When amorphous Sb20Se60Te20 is calculated with r2SCAN+rVV10 (remark: a learned potential made the glass), the vibrational entropy at 300 K is 5.59 k_B per atom and the zero-point energy is 20.7 meV/atom. We ran r2SCAN, harmonic on GeNi3 [Pmmn, No. 59] and found that its ratio of the lowest phonon gap's upper edge to its lower (1 if there is no gap) by r2SCAN is 1, its zero-point energy by r2SCAN is 35.1 meV per atom and its vibrational entropy at 298 K by r2SCAN is 119.2 J/(mol K). We ran r2SCAN meta-GGA on AlPd4Y5 [P4/mmm, No. 123] and found that its energy above hull is 36 meV/atom, its cohesive energy is 4.86 eV/atom, its states at Fermi level is 0.54 per eV per atom, its unenhanced Sommerfeld coefficient is 12.7 mJ/(mol K²) and its density is 6.81 g/cm³. When CoTa2W [Fm-3m, No. 225] is calculated with PBEsol+DMFT, the electronic heat capacity coefficient γ is 18.336 mJ/(mol K²). We ran PBEsol+DMFT on Mn6N [P-31m, No. 162] and found that its electronic heat capacity coefficient γ is 28.651 mJ/(mol K²). We ran r2SCAN meta-GGA on LaMgPt2 [R-3m, No. 166] and found that its energy above hull is 39 meV/atom, its cohesive energy is 5.30 eV/atom, its states at Fermi level is 0.31 per eV per atom, its unenhanced Sommerfeld coefficient is 2.88 mJ/(mol K²), its density is 10.65 g/cm³ and its formation energy with spin-orbit coupling is -1.005 eV/atom. We ran r2SCAN+rVV10 on Cl6HfPu [C2/m, No. 12] and found that its energy above hull is 66 meV/atom, its cohesive energy is 4.51 eV/atom, its states at Fermi level is 0.20 per eV per atom, its unenhanced Sommerfeld coefficient is 3.68 mJ/(mol K²), its density is 4.82 g/cm³ and its formation energy with spin-orbit coupling is -2.191 eV/atom. When Mg8Pt2Si [Immm] is calculated with r2SCAN meta-GGA, the energy above hull is 65 meV/atom, the cohesive energy is 3.14 eV/atom, the states at Fermi level is 0.35 per eV per atom, the unenhanced Sommerfeld coefficient is 9.0 mJ/(mol K²), the density is 5.02 g/cm³ and the formation energy with spin-orbit coupling is -0.430 eV/atom.